r²SCAN+U gives MnTi2(PO4)3 (R-3c) an effective density of valence states at 300 K of 2.5e+20 per cm³, a distance to the next valence band of its spin of 0.02 eV and a distance to the valence top of the other spin of 2.31 eV. r²SCAN+U predicts that Gd3YFe4O12 (Pm) has an effective density of valence states at 300 K of 1.1e+20 per cm³, a distance to the next valence band of its spin of 0.00 eV and a distance to the valence top of the other spin of 0.00 eV. r²SCAN+U predicts that Ba4Fe2PtO10 (Cmce) has an effective density of valence states at 300 K of 9.6e+19 per cm³, a distance to the next valence band of its spin of 0.00 eV and a distance to the valence top of the other spin of 0.35 eV. r²SCAN+rVV10 predicts that (CH3NH3)2NaRuBr6 (C2/m) has an effective density of valence states at 300 K of 1.3e+20 per cm³, a distance to the next valence band of its spin of 0.03 eV and a distance to the valence top of the other spin of 0.34 eV. r2SCAN gives Rb2AlPu3O12 (R-3m) an effective density of valence states at 300 K of 1.2e+21 per cm³, a distance to the next valence band of its spin of 0.00 eV and a distance to the valence top of the other spin of 0.58 eV. r²SCAN+U gives double perovskite Sr2MnUO6 an effective density of valence states at 300 K of 3.1e+20 per cm³, a distance to the next valence band of its spin of 0.00 eV and a distance to the valence top of the other spin of 1.57 eV. r²SCAN+U gives ZnCr2GeO6 (R3) an effective density of valence states at 300 K of 1.1e+21 per cm³, a distance to the next valence band of its spin of 0.02 eV and a distance to the valence top of the other spin of 1.05 eV. r²SCAN+rVV10 predicts that LiNpSn2Br8 (P2/m) has an effective density of valence states at 300 K of 1.6e+20 per cm³, a distance to the next valence band of its spin of 0.06 eV and a distance to the valence top of the other spin of 0.75 eV. r²SCAN+U predicts that MnP4O12 (P2_1/c) has an effective density of valence states at 300 K of 2.1e+21 per cm³, a distance to the next valence band of its spin of 0.00 eV and a distance to the valence top of the other spin of 0.01 eV. r²SCAN+U predicts that Li5CrBr8 (Cmmm) has an effective density of valence states at 300 K of 2.4e+20 per cm³, a distance to the next valence band of its spin of 0.00 eV and a distance to the valence top of the other spin of 0.03 eV. r²SCAN+U predicts that NaLiFe(PO4)F (Pnma) has an effective density of valence states at 300 K of 6.5e+20 per cm³, a distance to the next valence band of its spin of 0.00 eV and a distance to the valence top of the other spin of 0.27 eV. r²SCAN+U gives Na2UBr6 (P-3m1) an effective density of valence states at 300 K of 8.5e+20 per cm³, a distance to the next valence band of its spin of 0.00 eV and a distance to the valence top of the other spin of 0.70 eV. r²SCAN+rVV10 predicts that Fr2RbEuCl6 (R-3m) has an effective density of valence states at 300 K of 2.5e+20 per cm³, a distance to the next valence band of its spin of 0.00 eV and a distance to the valence top of the other spin of 0.35 eV. r²SCAN+rVV10 predicts that Am2AtBr3 (P63mc) has an effective density of valence states at 300 K of 1.6e+20 per cm³, a distance to the next valence band of its spin of 0.00 eV and a distance to the valence top of the other spin of 2.50 eV. r²SCAN+rVV10 predicts that GdI2 (R3m) has an effective density of valence states at 300 K of 5.8e+18 per cm³, a distance to the next valence band of its spin of 2.83 eV and a distance to the valence top of the other spin of 2.95 eV. r²SCAN+U predicts that Ca3YMn3O3(BO3)4 (Pm) has an effective density of valence states at 300 K of 1.8e+20 per cm³, a distance to the next valence band of its spin of 0.02 eV and a distance to the valence top of the other spin of 1.45 eV. r²SCAN+rVV10 gives C28H26Mn2N4O10 (P-1) an effective density of valence states at 300 K of 6.2e+20 per cm³, a distance to the next valence band of its spin of 0.00 eV and a distance to the valence top of the other spin of 1.88 eV. r²SCAN+U+rVV10 gives CsTlNiBr6 (P312) an effective density of valence states at 300 K of 5e+20 per cm³, a distance to the next valence band of its spin of 0.00 eV and a distance to the valence top of the other spin of 0.14 eV. r²SCAN+U gives KCe3Br8 (C2/m) an effective density of valence states at 300 K of 6.7e+20 per cm³ and a distance to the next valence band of its spin of 0.00 eV. r²SCAN+U gives InCrAsO6 (P4_2nm) an effective density of valence states at 300 K of 1.1e+20 per cm³, a distance to the next valence band of its spin of 0.00 eV and a distance to the valence top of the other spin of 0.17 eV.